Simulation summary

1. La2Nb2O7 (C2/m, #12): DFT-r2SCAN ⟨d⟩ from the Nb site to its 4 NNs 1.948 Å